Nd3Ga3Ge2O10S3 (P-62c) was studied in DFT-PBEsol, where its unit cell volume equals 635.5 Å³ and its number of formula units Z equals 2. Li2PbZn3Cl12 (P-31m) was studied in rev-vdW-DF2, where its cell volume V equals 396.5 Å³, its number of formula units Z equals 1 and its volume per atom equals 22.03 Å³. Within DFT-r2SCAN, HfBC (P-6m2) is found to have a unit cell volume of 28.07 Å³ and a number of formula units Z of 1. Ba2ScBiO2Te3 (Cm) was studied in SevenNet-0 (machine-learned potential), where its unit cell volume equals 526.7 Å³ and its number of atoms in the cell equals 18. Within r²SCAN+rVV10, tantalum(IV) telluride (TaTe2) (R3m) is found to have a unit cell volume (hexagonal axes, Z = 12) of 985.3 Å³ and a volume per atom of 27.37 Å³. Within r²SCAN+rVV10, Sc3P (Pnma) is found to have a cell volume V (Z = 4) of 327.4 Å³ and a volume per atom of 20.46 Å³. NaBi5Nb4O18 (Cm) was studied in DFT-r2SCAN, where its unit cell volume equals 761.0 Å³ and its number of atoms in the cell equals 56. MgZr (P-3m1) was studied in DFT-PBEsol, where its unit cell volume equals 90.07 Å³ and its number of atoms in the cell equals 4.